Calculated properties

monoclinic trititanium pentoxide (Ti$_{3}$O$_{5}$) in No. 12, (1 0 1) face
functional: r2SCAN
surface energy: 1.0 J m-2

rock-salt lead sulfide, (1 1 0) face
functional: r2SCAN+rVV10
surface energy: 0.5 J m-2

Rb2AgVSe4 in Fddd, (100) surface, 4.4 Å film
functional: r2SCAN
surface energy: 0.7 J m-2

cubic BiK$_{2}$NbO$_{6}$ in No. 225, (1 0 0) face
functional: r2SCAN
remark: may be polar
surface energy: 0.8 J m-2

half-Heusler titanium cobalt antimonide, (2 1 0) face, non-spin-polarized
functional: r2SCAN
surface energy: 2.1 J m-2

orthorhombic Al$_{5}$AuIrLa in No. 44, (0 1 0) face, 11.0 Å thin film
functional: PBEsol
surface energy: 1.5 J m-2

hexagonal CoK$_{6}$S$_{4}$ in No. 186, (21$\bar{3}$0) face
functional: r2SCAN
surface energy: 0.3 J m-2

CdF2 in P42/mnm, (110) surface, 7.2 Å film
functional: BEEF-vdW
remark: doubtful: it includes the strain energy of another functional's geometry
surface energy: 0.4 J m-2

cubic AlFe$_{2}$V in No. 225, (2 1 0) face, non-spin-polarized
functional: PBEsol
surface energy: 3.5 J m-2

KHg(OCN)3 in Pnma, (011) surface
functional: r2SCAN
surface energy: 0.1 J m-2

rhombohedral BiPbTe$_{3}$ in No. 148, (11$\bar{2}$6) face
functional: r2SCAN+rVV10
surface energy: 0.2 J m-2

orthorhombic CuGa$_{2}$Sc in No. 63, (0 1 0) face, 9.6 Å thin film
functional: optPBE-vdW
remark: doubtful: it includes the strain energy of another functional's geometry
surface energy: 1.2 J m-2

Hg2BeTe3 in Imm2, (010) surface
functional: r2SCAN
surface energy: 0.2 J m-2

rhombohedral CdGaSbSe in No. 160, (11$\bar{2}$0) face, terminated by CdGaSbSe over CdGaSbSe
functional: r2SCAN+rVV10
surface energy: 0.6 J m-2

tetragonal As$_{2}$Ni$_{4}$Sc in No. 136, (1 1 1) face, non-spin-polarized
functional: r2SCAN
surface energy: 1.6 J m-2

rhombohedral Br$_{3}$LiSn in No. 161, (11$\bar{2}$0) face, 3.6 Å thin film
functional: PET-OMAD-S (machine-learned potential)
surface energy: 0.1 J m-2

CsLaP4O12 in P21, (001) surface, ending in O (out of PO) over P (out of PO) and O
functional: r2SCAN
surface energy: 0.3 J m-2

triclinic Ag$_{16}$Al$_{15}$GaSe$_{24}$Te$_{8}$ in No. 1, (1 1 2) face
functional: r2SCAN
surface energy: 0.4 J m-2

tetragonal Hg$_{2}$STe in No. 115, (1 0 0) face, terminated by half a plane of HgTe over HgS
functional: r2SCAN+rVV10
surface energy: 0.4 J m-2

rhombohedral Cu$_{3}$HfO$_{12}$Ta$_{3}$ in No. 148, (10$\bar{1}$1) face
functional: r2SCAN
surface energy: 1.3 J m-2

tetragonal AlCu$_{2}$FeTe$_{4}$ in No. 115, (0 0 1) face
functional: r2SCAN+rVV10
surface energy: 0.3 J m-2

chalcopyrite ZnGeSb2 in I-42d, (211) surface
functional: r2SCAN+rVV10
surface energy: 0.7 J m-2

orthorhombic HfIn$_{2}$ in No. 65, (0 1 0) face, 6.7 Å thin film
functional: r2SCAN
surface energy: 1.2 J m-2

Zr4AuIn3 in P4/mmm, (110) surface, 11.0 Å film
functional: PBEsol
surface energy: 1.5 J m-2

PrWN3 in Pna21, (001) surface
functional: r2SCAN
remark: may be polar
surface energy: 1.8 J m-2

tetragonal AlIrMn in No. 139, (0 0 1) face
functional: r2SCAN
surface energy: 1.8 J m-2

trigonal BiCs$_{2}$F$_{6}$ in No. 164, (10$\bar{1}$0) face, 22.4 Å thin film
functional: HSE06
remark: doubtful: it includes the strain energy of another functional's geometry
surface energy: 0.1 J m-2

tetragonal AgBO$_{4}$Zn$_{2}$ in No. 121, (1 0 0) face, 9.5 Å thin film
functional: PBEsol
surface energy: 1.4 J m-2

delta-InNi, (1 0 0) face, terminated by half a plane of Ni over In
functional: r2SCAN
surface energy: 1.5 J m-2

hexagonal GeNTi$_{2}$ in No. 194, (10$\bar{1}$0) face
functional: r2SCAN
surface energy: 1.5 J m-2

tetragonal Nd$_{4}$Ni$_{3}$O$_{8}$ in No. 139, (1 0 5) face, terminated by half a plane of Nd$_{2}$O over Ni
functional: r2SCAN+U
surface energy: 1.3 J m-2

tetragonal ErGeTi in No. 129, (1 0 1) face, terminated by half a plane of Ge over Ti
functional: r2SCAN
surface energy: 1.8 J m-2